DFT results

Compound; Symmetry; Functional; Remark; Result
rutile tin(IV) oxide; -; rigid-ion Morse (force field); -; unit-cell volume (Z = 2) 71.80 Å³
Ag4 K1 O10 Y5; R-3m, rhombohedral; DFT (r2SCAN); -; "cell volume (hexagonal axes) 984.0 Å³; number of atoms in the cell 60"
Cd1 Co1 Ni1 Pb1; F-43m, cubic; r2SCAN-L; -; "volume of the unit cell 265.0 Å³; number of atoms in the cell 16"
TaAl3; Cmmm; DFT (PBEsol); -; "volume of the unit cell 128.7 Å³; number of atoms in the cell 8; volume per atom 16.08 Å³"
Ge5Si3; P3m1; Tersoff (force field); -; unit cell volume (8 atoms) 172.8 Å³
In3 Pd2 Pt1 Ti3; P-62m, hexagonal; hybrid DFT (HSE06); -; cell volume (9 atoms) 157.9 Å³
InGaAlN3; P3m1; MACE-MPA-0 (machine-learned potential); -; volume of the conventional unit cell (6 atoms) 76.03 Å³
In1 N2 Zn1 Zr4; P-6m2, hexagonal; DFT (r2SCAN); -; "unit cell volume 134.9 Å³; number of formula units Z 1; volume per atom 16.87 Å³"
Ce1 Np2 S6 Tl2; C2/m, monoclinic; r2SCAN+rVV10; -; "unit cell volume 638.9 Å³; number of atoms in the cell 22"
B2 C2 Cd1 Mg1; Pmm2, orthorhombic; PET-OMat-S (machine-learned potential); doubtful: it relaxed to a cell whose proportions differ from the given one's by over 8%; "unit cell volume 73.49 Å³; number of formula units Z 1"
In3 Ni2 Pd1; Cmmm, orthorhombic; PET-OMAD-S (machine-learned potential); -; unit cell volume (12 atoms) 214.7 Å³
Cu2 Se3; Cmcm, orthorhombic; r2SCAN+rVV10; -; unit cell volume (Z = 4) 427.0 Å³
gallium orthotantalate (GaTaO4); Immm, orthorhombic; DFT (r2SCAN); -; "volume of the unit cell (Z = 8) 522.7 Å³; volume per atom 10.89 Å³"
Ag3 Au1 Mg4; Im-3m, cubic; EAM (force field); -; "unit cell volume 312.1 Å³; number of atoms in the cell 16; volume per atom 19.51 Å³"
InGa4PAs4; R3m; GAM; -; "cell volume (hexagonal axes) 753.9 Å³; number of atoms in the cell 30; volume per atom 25.13 Å³"
Hf1 S6 Sn1 Zr1; Cm, monoclinic; PET-MAD-S 1.6+D3(BJ) (machine-learned potential); -; "conventional cell volume 409.5 Å³; number of atoms in the cell 18"